DFT results

We ran r2SCAN with HSE06 band edges on As on Cr's site in CaCrO4 in I41/amd (remark: further charges may be stable) and found that its unpaired electrons (charge 0) is 1 and its unpaired electrons (charge -1) is 0.00.

When Se on Br's site in ThNBr in P4/nmm is calculated with r2SCAN+rVV10 with HSE06 band edges (remark: further charges may be stable), the unpaired electrons (charge 0) is 1 and the unpaired electrons (charge -1) is 0.00.

When Al on Si's site in Li5La5Si4N12 in P-4b2 is calculated with r2SCAN with HSE06 band edges (remark: further charges may be stable), the unpaired electrons (charge 0) is 1 and the unpaired electrons (charge -1) is 0.00.

When a P vacancy in IrSbP in P21/c, #14 is calculated with r2SCAN with HSE06 band edges (remark: further charges may be stable), the unpaired electrons (charge 0) is 1 and the unpaired electrons (charge -1) is 0.00.